Simulation summary

Task: estimate the derived from diffusion Monte Carlo on cohesion (with LDA's fixed nodes) and from the RPA on formation and cohesion (on r2SCAN's orbitals) result for NaSbTe2 (R-3m, no. 166).
Answer: amount by which the random phase approximation underestimates the cohesive energy 0.01 eV/atom